First-principles data

| Compound | Symmetry | Method | B0 [GPa] |
|---|---|---|---|
| hexagonal Zr2Cr30P19 (zirconium chromium phosphide) | P-6, no. 174 | r2SCAN meta-GGA | 114 |
| orthorhombic Eu2Ag2Al intermetallic | Immm, no. 71 | SevenNet-0 (machine-learned potential) | 44 |